First-principles data

Pb2HfO4 (space group I4/mmm); RPA@r2SCAN; formation energy from the elements: -2.22 eV/atom
RbFeBP2O8(OH) (space group P21/c); r2SCAN+U; elastic constant C44: 26.0 GPa; elastic constant C55: 28.7 GPa; elastic constant C66: 47.5 GPa; elastic constant C15: 24.4 GPa; elastic constant C25: 16.8 GPa; elastic constant C35: 19.2 GPa
Li6AgCd2 (space group R-3m), (13-41) surface plane; DFT-r2SCAN; γ_surf: 0.66 J m-2
CoCuSb (space group F-43m); DFT (LDA); DOS within ~0.2 eV of EF: 0.843 states/eV per atom; average Fermi velocity: 4.747 10⁵ m/s
TiNb12In3 (space group Pmmm); DFT-r2SCAN; mean Bader charge on titanium atoms: 0.93 e; mean Bader charge on niobium atoms: 0.14 e; mean Bader charge on indium atoms: -0.85 e
Sr2CuAsP (space group Pmmn); r2SCAN+rVV10; bare plasma frequency ωpl: 2.58 eV; RMS Fermi velocity: 4.53 ×10⁵ m/s; ρλ: 34.5 ×10⁻¹⁶ Ω m²; lowest free-carrier plasma energy: 0.87 eV; Drude plasma energy (maximum over directions): 3.83 eV; resistivity scaling figure of merit ρλ for the best axis: 16.1 ×10⁻¹⁶ Ω m²
AgZn3Al4 (space group C2/m); DFT-r2SCAN; mean Bader charge on silver atoms: -0.44 e; mean Bader charge on zinc atoms: -0.28 e; mean Bader charge on aluminum atoms: 0.32 e
Mn3Zn10 (space group Fmm2); DFT-r2SCAN; formation energy from the elements: -0.05 eV/atom
chromic oxide (space group R-3c), (10-11) surface plane, terminated by O over Cr, O and Cr; r2SCAN+U; γ_surf: 2.65 J m-2
Ba(IO3)2·H2O (space group C2/c); DFT-r2SCAN; mean Ba Bader volume: 23.6 Å³; mean H Bader volume: 1.8 Å³; mean I Bader volume: 18.4 Å³; mean O Bader volume: 16.4 Å³
K2AgH3 (space group Cmce); DFT-r2SCAN; mean K Bader volume: 22.8 Å³; mean Ag Bader volume: 25.9 Å³; mean H Bader volume: 13.3 Å³
AuInS2 (space group P42/m); M05-2X; calculated VBM–CBM gap: 6.12 eV
lithium metatantalate (space group Pnma), nickel-for-lithium substitution; r2SCAN with HSE06 band edges (remark: further charges may be stable); E_ZPL (electron capture, initial charge +2): 2.69 eV; relaxation energy for electron capture in charge state +2: 1.03 eV; average phonon energy for electron capture in charge state +2: 77 meV; lower bound on the HR factor for electron capture at charge +2: 13.4; classical CC-diagram barrier to nonradiative electron trapping by a defect of charge +2: 0.67 eV; luminescence band maximum for radiative capture of an electron by the defect with charge +2: 1.66 eV
CsTl5Br6 (space group C2/m); r2SCAN+rVV10; splitting of the top two valence bands: 0.27 eV
Cs3TbAc2Se6 (space group C2/m); DFT-HSE06 (remark: 4f levels left out); calculated VBM–CBM gap: 2.99 eV
MoTe2 (space group P21/m), at 600 K; r2SCAN+rVV10; median heat-carrier speed in the least thermally conductive direction: 1.3 km s⁻¹; median lifetime of the phonons responsible for heat conduction along the hardest heat-flow direction: 33 ps